Calculated properties

1. tetragonal SrPtN (space group P42/mmc): r2SCAN real part of the relative permittivity at 633 nm -0.17, Im(ε) at 633 nm 2.9
2. hexagonal PdAuAl (space group P-62m): r2SCAN real part of the relative permittivity at 633 nm -6.7, Im(ε) at 633 nm 28
3. LaMg2 (space group P6/mmm): r2SCAN real part of the relative permittivity at 633 nm -13, Im(ε) at 633 nm 19
4. hexagonal Nb5ZnSn3 (space group P63/mcm): r2SCAN real part of the relative permittivity at 633 nm 1.1, Im(ε) at 633 nm 18
5. monoclinic Mg2AgAuGa (space group P21/m): r2SCAN real part of the relative permittivity at 633 nm -13, Im(ε) at 633 nm 16
6. tetragonal TiCuSn2 (space group P4/nmm): r2SCAN real part of the relative permittivity at 633 nm 3.3, Im(ε) at 633 nm 29
7. orthorhombic Zr3CBi (space group Cmmm): r2SCAN real part of the relative permittivity at 633 nm 2.0, Im(ε) at 633 nm 16
8. tetragonal ordered Mn2NiGe0.5Si0.5 (space group P-4m2): r2SCAN real part of the relative permittivity at 633 nm 2.4, Im(ε) at 633 nm 22
9. tetragonal NbP (space group I41md): r2SCAN real part of the relative permittivity at 633 nm 11, Im(ε) at 633 nm 22
10. orthorhombic Ac2Al3Si (space group Pmm2): r2SCAN real part of the relative permittivity at 633 nm 1.1, Im(ε) at 633 nm 19
11. monoclinic Ba3Au4Sb4 (space group C2/m): r²SCAN+rVV10 real part of the relative permittivity at 633 nm 2.9, Im(ε) at 633 nm 17
12. BiSnSe (space group Cm): r²SCAN+rVV10 real part of the relative permittivity at 633 nm 11, Im(ε) at 633 nm 24
13. cubic ScZr7 (space group Fm-3m): r2SCAN real part of the relative permittivity at 633 nm -5.4, Im(ε) at 633 nm 18
14. rhombohedral MgRh3In3 (space group R-3m): r2SCAN real part of the relative permittivity at 633 nm -8.1, Im(ε) at 633 nm 19
15. Sc2TaAg (space group P4/mmm): r2SCAN real part of the relative permittivity at 633 nm -5.1, Im(ε) at 633 nm 19
16. monoclinic Mg6AuZn5 (space group P2/m): r2SCAN real part of the relative permittivity at 633 nm -32, Im(ε) at 633 nm 9.7